Computed values

With r2SCAN shifted to the HSE06 gap+SOC, we obtain for Cs2LiLaAt6 (Fm-3m) a photon energy hν at the 10 per micron onset of direct absorption of 3.33 eV, an absorption coefficient at 589 nm from direct transitions of 0.00 per μm and an ideal PCE at 0.5 μm absorber thickness (direct transitions only) of 3.4 %.
Calculations on Al2Ca3Ge3O12 garnet with r2SCAN shifted to the HSE06 gap yield a photon energy hν at the 10 per micron onset of direct absorption of 6.59 eV, an absorption coefficient at 589 nm from direct transitions of 0.00 per μm and an ideal PCE at 0.5 μm absorber thickness (direct transitions only) of 0.0 %.
Calculations on Ni3Sb4O6F6 (I-43m) with r2SCAN+U shifted to the HSE06 gap yield a photon energy hν at the 10 per micron onset of direct absorption of 5.09 eV, an absorption coefficient at 589 nm from direct transitions of 0.00 per μm and an ideal PCE at 0.5 μm absorber thickness (direct transitions only) of 0.0 %.
Calculations on cubic MnO6Sr2Zr (Fm-3m, no. 225) with r2SCAN+U shifted to the HSE06 gap yield a photon energy hν at the 10 per micron onset of direct absorption of 4.07 eV, an absorption coefficient at 589 nm from direct transitions of 0.00 per μm and an ideal PCE at 0.5 μm absorber thickness (direct transitions only) of 0.2 %.
Calculations on Tl2CdMnF6 (Fm-3m) with r2SCAN+U shifted to the HSE06 gap yield a photon energy hν at the 10 per micron onset of direct absorption of 4.77 eV, an absorption coefficient at 589 nm from direct transitions of 0.00 per μm and an ideal PCE at 0.5 μm absorber thickness (direct transitions only) of 0.1 %.
With r2SCAN+rVV10 shifted to the HSE06 gap, we obtain for triclinic C9H3BCl4F2N2 (P-1, no. 2) a photon energy hν at the 10 per micron onset of direct absorption of 2.17 eV and an ideal PCE at 0.5 μm absorber thickness (direct transitions only) of 19.3 %.
With r2SCAN shifted to the HSE06 gap, we obtain for cubic Ag3BaF12Na4 (Im-3, no. 204) a photon energy hν at the 10 per micron onset of direct absorption of 5.12 eV, an absorption coefficient at 589 nm from direct transitions of 0.00 per μm and an ideal PCE at 0.5 μm absorber thickness (direct transitions only) of 0.0 %.
With r2SCAN shifted to the HSE06 gap, we obtain for cubic cadmium peroxide (Pa-3, no. 205) a photon energy hν at the 10 per micron onset of direct absorption of 4.93 eV, an absorption coefficient at 589 nm from direct transitions of 0.00 per μm and an ideal PCE at 0.5 μm absorber thickness (direct transitions only) of 2.5 %.
With r2SCAN shifted to the HSE06 gap, we obtain for cubic H6K2Pd (Fm-3m, no. 225) a photon energy hν at the 10 per micron onset of direct absorption of 4.68 eV, an absorption coefficient at 589 nm from direct transitions of 0.00 per μm and an ideal PCE at 0.5 μm absorber thickness (direct transitions only) of 0.0 %.
With r2SCAN shifted to the HSE06 gap+SOC, we obtain for cubic Cs2F6IrTl (Fm-3m, no. 225) a photon energy hν at the 10 per micron onset of direct absorption of 6.18 eV, an absorption coefficient at 589 nm from direct transitions of 0.00 per μm and an ideal PCE at 0.5 μm absorber thickness (direct transitions only) of 0.2 %.
With r2SCAN+rVV10 shifted to the HSE06 gap, we obtain for cubic Ag3S4Ta (P-43m, no. 215) a photon energy hν at the 10 per micron onset of direct absorption of 3.47 eV, an absorption coefficient at 589 nm from direct transitions of 0.00 per μm and an ideal PCE at 0.5 μm absorber thickness (direct transitions only) of 1.8 %.